DFT results

When Zr$_{2}$TiTe$_{4}$ (C2/m, #12) is calculated with r2SCAN+rVV10, the magnitude of e²qQ/h at the Ti site is 16.9 MHz and the highest Ti NQR frequency is 3.58 MHz.

When BaCu$_{4}$SbP$_{2}$ (P4/mmm, #123) is calculated with r²SCAN, the optical reflectivity R at 450 nm is 27 %, the optical reflectivity R at 550 nm is 34 %, the optical reflectivity R at 633 nm is 39 % and the optical reflectivity R at 650 nm is 40 %.

We ran r²SCAN on the (021) surface of Li12Mg3Hf2Zr7N18 (C2/m) (remark: may be polar) and found that its specific surface energy is 1.92 J m-2.

We ran r²SCAN on CrNiRuRh (Pmmm) and found that its Cr magnetic moment is -2.58 μ_B, its Ni magnetic moment is 0.84 μ_B, its Ru magnetic moment is 1.45 μ_B and its Rh magnetic moment is 0.63 μ_B.